{"formula": "V2CrO5", "sg": "Cc, no. 9", "xc": "r2SCAN+U", "elastic constant (C11) [GPa]": 336, "elastic constant (C12) [GPa]": 149, "elastic constant (C13) [GPa]": 159, "elastic constant (C22) [GPa]": 380, "elastic constant (C23) [GPa]": 127, "elastic constant (C33) [GPa]": 347}
{"formula": "SnLa3O", "sg": "Cmmm, no. 65", "xc": "r2SCAN+rVV10", "elastic constant (C44) [GPa]": 30.4, "elastic constant (C55) [GPa]": 33.1, "elastic constant (C66) [GPa]": 25.2}
{"formula": "In7Au4Ca3", "sg": "C2/m, no. 12", "xc": "r2SCAN", "elastic constant (C44) [GPa]": 34.3, "elastic constant (C55) [GPa]": 20.0, "elastic constant (C66) [GPa]": 22.8, "elastic constant (C15) [GPa]": 4.3, "elastic constant (C25) [GPa]": -7.5, "elastic constant (C35) [GPa]": -1.3}
{"formula": "Cu3Mg2Si", "sg": "R-3m, no. 166", "xc": "r2SCAN", "elastic constant (C11) [GPa]": 213, "elastic constant (C12) [GPa]": 59.3, "elastic constant (C13) [GPa]": 55.3, "elastic constant (C33) [GPa]": 236, "elastic constant (C44) [GPa]": 66.0, "elastic constant (C14) [GPa]": 10.1}
{"formula": "C8H12CdN6O4S2", "sg": "P21/c, no. 14", "xc": "r2SCAN+rVV10", "elastic constant (C11) [GPa]": 65.3, "elastic constant (C12) [GPa]": 14.2, "elastic constant (C13) [GPa]": 25.1, "elastic constant (C22) [GPa]": 23.4, "elastic constant (C23) [GPa]": 13.4, "elastic constant (C33) [GPa]": 42.7}
{"formula": "Rh3Ba4O10", "sg": "P21/c, no. 14", "xc": "r2SCAN", "elastic constant (C11) [GPa]": 169, "elastic constant (C12) [GPa]": 72.3, "elastic constant (C13) [GPa]": 72.0, "elastic constant (C22) [GPa]": 154, "elastic constant (C23) [GPa]": 74.3, "elastic constant (C33) [GPa]": 151}
{"formula": "half-Heusler IrZrSb", "xc": "r2SCAN", "elastic constant (C11) [GPa]": 260, "elastic constant (C12) [GPa]": 114, "elastic constant (C44) [GPa]": 79.4}
{"formula": "TaCoTe2", "sg": "P21/c, no. 14", "xc": "r2SCAN+rVV10", "elastic constant (C11) [GPa]": 50.9, "elastic constant (C12) [GPa]": 13.2, "elastic constant (C13) [GPa]": 32.2, "elastic constant (C22) [GPa]": 124, "elastic constant (C23) [GPa]": 22.4, "elastic constant (C33) [GPa]": 121}
{"formula": "C6H9GdO9", "sg": "P21, no. 4", "xc": "r2SCAN+rVV10", "elastic constant (C11) [GPa]": 39.9, "elastic constant (C12) [GPa]": 23.0, "elastic constant (C13) [GPa]": 11.6, "elastic constant (C22) [GPa]": 36.1, "elastic constant (C23) [GPa]": 16.7, "elastic constant (C33) [GPa]": 41.7}
{"formula": "La4N", "sg": "Pm-3m, no. 221", "xc": "r2SCAN+rVV10", "elastic constant (C11) [GPa]": 81.9, "elastic constant (C12) [GPa]": 29.9, "elastic constant (C44) [GPa]": 28.1}
{"formula": "W6PCl17", "sg": "C2", "xc": "r2SCAN+U+rVV10", "elastic constant (C11) [GPa]": 30.1, "elastic constant (C12) [GPa]": 8.7, "elastic constant (C13) [GPa]": 7.5, "elastic constant (C22) [GPa]": 30.5, "elastic constant (C23) [GPa]": 11.1, "elastic constant (C33) [GPa]": 34.3}
{"formula": "FeGaSbO6", "sg": "C2/c", "xc": "r2SCAN+U", "elastic constant (C11) [GPa]": 329, "elastic constant (C12) [GPa]": 149, "elastic constant (C13) [GPa]": 126, "elastic constant (C22) [GPa]": 358, "elastic constant (C23) [GPa]": 126, "elastic constant (C33) [GPa]": 232}
{"formula": "CuRu2P4O14", "sg": "P-1, no. 2", "xc": "r2SCAN", "elastic constant (C11) [GPa]": 151, "elastic constant (C12) [GPa]": 62.8, "elastic constant (C13) [GPa]": 62.6, "elastic constant (C22) [GPa]": 162, "elastic constant (C23) [GPa]": 66.3, "elastic constant (C33) [GPa]": 114}
{"formula": "In4SiS4", "sg": "Cc, no. 9", "xc": "r2SCAN+rVV10 and r2SCAN", "elastic constant (C46) [GPa]": 4.2}
{"formula": "RhAl2", "sg": "Fd-3m", "xc": "r2SCAN", "elastic constant (C11) [GPa]": 246, "elastic constant (C12) [GPa]": 89.4, "elastic constant (C44) [GPa]": 59.6}
{"formula": "Fe8V4Tb", "sg": "I4/mmm, no. 139", "xc": "r2SCAN", "elastic constant (C11) [GPa]": 241, "elastic constant (C12) [GPa]": 63.3, "elastic constant (C13) [GPa]": 82.3, "elastic constant (C33) [GPa]": 276, "elastic constant (C44) [GPa]": 73.8, "elastic constant (C66) [GPa]": 43.8}
{"formula": "ZnSrCl4", "sg": "I41/a, no. 88", "xc": "r2SCAN+rVV10", "elastic constant (C11) [GPa]": 65.5, "elastic constant (C12) [GPa]": 31.7, "elastic constant (C13) [GPa]": 28.2, "elastic constant (C33) [GPa]": 57.2, "elastic constant (C44) [GPa]": 15.3, "elastic constant (C66) [GPa]": 17.8}
{"formula": "Ti5ZrN6", "sg": "C2/m, no. 12", "xc": "r2SCAN", "elastic constant (C44) [GPa]": 204, "elastic constant (C55) [GPa]": 201, "elastic constant (C66) [GPa]": 172, "elastic constant (C15) [GPa]": -33.3, "elastic constant (C25) [GPa]": 22.5, "elastic constant (C35) [GPa]": -0.2}
{"formula": "Ga2Au5Cu2", "sg": "C2/m, no. 12", "xc": "r2SCAN", "elastic constant (C44) [GPa]": 33.7, "elastic constant (C55) [GPa]": 27.0, "elastic constant (C66) [GPa]": 13.2, "elastic constant (C15) [GPa]": 5.7, "elastic constant (C25) [GPa]": 9.7, "elastic constant (C35) [GPa]": -28.4}
{"formula": "Ru19Zr5P12", "sg": "P-62m, no. 189", "xc": "r2SCAN", "elastic constant (C11) [GPa]": 370, "elastic constant (C12) [GPa]": 242, "elastic constant (C13) [GPa]": 170, "elastic constant (C33) [GPa]": 362, "elastic constant (C44) [GPa]": 126}
{"formula": "Ga8Cu3Mg3", "sg": "Immm, no. 71", "xc": "r2SCAN", "elastic constant (C44) [GPa]": 23.6, "elastic constant (C55) [GPa]": 30.3, "elastic constant (C66) [GPa]": 41.5}
{"formula": "Cu2La2O5", "sg": "C2/m, no. 12", "xc": "r2SCAN", "elastic constant (C11) [GPa]": 206, "elastic constant (C12) [GPa]": 99.2, "elastic constant (C13) [GPa]": 111, "elastic constant (C22) [GPa]": 239, "elastic constant (C23) [GPa]": 82.9, "elastic constant (C33) [GPa]": 163}
{"formula": "Y3Rh4Ga2", "sg": "C2/m", "xc": "r2SCAN", "elastic constant (C46) [GPa]": 9.0}
{"formula": "WZn2CuO6", "sg": "P1, no. 1", "xc": "r2SCAN", "elastic constant (C44) [GPa]": 53.6, "elastic constant (C55) [GPa]": 71.5, "elastic constant (C66) [GPa]": 64.5, "elastic constant (C14) [GPa]": 8.0, "elastic constant (C15) [GPa]": 48.0, "elastic constant (C16) [GPa]": -6.9}
{"formula": "Au4NiMg3", "sg": "P4/mmm, no. 123", "xc": "r2SCAN", "elastic constant (C11) [GPa]": 118, "elastic constant (C12) [GPa]": 105, "elastic constant (C13) [GPa]": 99.0, "elastic constant (C33) [GPa]": 121, "elastic constant (C44) [GPa]": 63.7, "elastic constant (C66) [GPa]": 64.5}
{"formula": "SmCuGa3", "sg": "I4mm", "xc": "r2SCAN", "elastic constant (C11) [GPa]": 150, "elastic constant (C12) [GPa]": 46.1, "elastic constant (C13) [GPa]": 78.5, "elastic constant (C33) [GPa]": 138, "elastic constant (C44) [GPa]": 57.8, "elastic constant (C66) [GPa]": 58.0}
{"formula": "Ba2SiS4", "sg": "Pnma", "xc": "r2SCAN+rVV10", "elastic constant (C44) [GPa]": 11.7, "elastic constant (C55) [GPa]": 16.7, "elastic constant (C66) [GPa]": 25.8}
{"formula": "RhSi3P3", "sg": "P1, no. 1", "xc": "r2SCAN", "elastic constant (C44) [GPa]": 114, "elastic constant (C55) [GPa]": 118, "elastic constant (C66) [GPa]": 127, "elastic constant (C14) [GPa]": 11.0, "elastic constant (C15) [GPa]": -10.1, "elastic constant (C16) [GPa]": 14.6}
{"formula": "SnAu2AgBa", "sg": "I-4m2, no. 119", "xc": "r2SCAN", "elastic constant (C11) [GPa]": 78.8, "elastic constant (C12) [GPa]": 57.2, "elastic constant (C13) [GPa]": 62.9, "elastic constant (C33) [GPa]": 88.7, "elastic constant (C44) [GPa]": 21.9, "elastic constant (C66) [GPa]": 10.5}
{"formula": "C6H14N4", "sg": "C2/c, no. 15", "xc": "r2SCAN+rVV10", "elastic constant (C44) [GPa]": 4.7, "elastic constant (C55) [GPa]": 4.5, "elastic constant (C66) [GPa]": 5.4, "elastic constant (C15) [GPa]": -2.4, "elastic constant (C25) [GPa]": -1.5, "elastic constant (C35) [GPa]": -1.3}
{"formula": "Zn4AgTi3", "sg": "Pmmm, no. 47", "xc": "r2SCAN", "elastic constant (C11) [GPa]": 112, "elastic constant (C12) [GPa]": 107, "elastic constant (C13) [GPa]": 110, "elastic constant (C22) [GPa]": 186, "elastic constant (C23) [GPa]": 39.3, "elastic constant (C33) [GPa]": 192}
{"formula": "β-Zn2P2O7", "sg": "C2/m, no. 12", "xc": "r2SCAN", "remark": "elastically unstable", "elastic constant (C46) [GPa]": -24.1}